First-principles data

Formula	Space group	Functional	Remark	Result
orthorhombic NaClO₄	Cmcm, No. 63	optB86b-vdW	-	magnetic moment 0.00 μB/formula unit
VPa₂BaN₅	Immm, No. 71	r2SCAN	-	total magnetic moment per formula unit 0.00 μB
BiCs₈Te	P4mm, No. 99	rev-vdW-DF2	the magnetic order is undecided	magnetic moment 0.32 μB/formula unit
InSiAsO6	P-31c	r2SCAN	-	magnetic moment 0.00 μB/formula unit